Calculated properties

At the r2SCAN+rVV10 with HSE06 band edges level, Se on the S site (Se_S) in HgCd₂SeS₂ (space group Cmc2₁, no. 36) (at the chemical potential limit most favorable to the defect) shows a formation energy (charge +2, Fermi level at VBM) of 0.63 eV and a formation energy (charge 0, Fermi level at VBM) of 0.03 eV. According to r2SCAN with HSE06 band edges, substitutional Tb on the Bi site (Tb_Bi) in BiZn₂VO₆ (space group P1̄, no. 2) (at the chemical potential limit most favorable to the defect) has a formation energy (charge +2, Fermi level at VBM) of 0.29 eV, a formation energy (charge +1, Fermi level at VBM) of 0.26 eV and a formation energy (charge 0, Fermi level at VBM) of 1.10 eV. At the r2SCAN with HSE06 band edges level, S on the Te site (S_Te) in Cu₂HfTe₂S (space group C2/m, no. 12) (4i site, fractional coordinates 0.07, 0, 0.79, growth regime where this defect forms most readily) shows a formation energy (charge 0, Fermi level at VBM) of 0.24 eV. At the r2SCAN with HSE06 band edges level, substitutional Li on the Ca site (Li_Ca) in SrCaZnP₂ (space group Cmc2₁, no. 36) (at the chemical potential limit most favorable to the defect) shows a formation energy (charge +1, Fermi level at VBM) of 1.65 eV, a formation energy (charge 0, Fermi level at VBM) of 1.29 eV and a formation energy (charge -1, Fermi level at VBM) of 1.31 eV. According to r2SCAN+rVV10 with HSE06 band edges, substitutional Mg on the Al site (Mg_Al) in AgZn₂AlTe₄ (space group I4̄2m, no. 121) (at the chemical potential limit most favorable to the defect) has a formation energy (charge 0, Fermi level at VBM) of 1.09 eV and a formation energy (charge -1, Fermi level at VBM) of 1.15 eV. At the r2SCAN with HSE06 band edges level, Mg on the Zn site (Mg_Zn) in MgZn₂(AsO₄)₂ (space group P2₁/c, no. 14) (at the chemical potential limit most favorable to the defect) shows a formation energy (charge 0, Fermi level at VBM) of -0.04 eV. According to r2SCAN with HSE06 band edges, substitutional Ta on the Si site (Ta_Si) in zincblende SiC (at the chemical potential limit most favorable to the defect) (remark: further charges may be stable) has a formation energy (charge +1, Fermi level at VBM) of 1.59 eV and a formation energy (charge 0, Fermi level at VBM) of 3.78 eV. According to r2SCAN+rVV10 with HSE06 band edges, a H interstitial defect (Hᵢ) in In₄AsP₃ (space group P4̄3m, no. 215) (at the chemical potential limit most favorable to the defect) (remark: further charges may be stable) has a formation energy (charge +1, Fermi level at VBM) of 0.90 eV and a formation energy (charge -1, Fermi level at VBM) of 2.97 eV.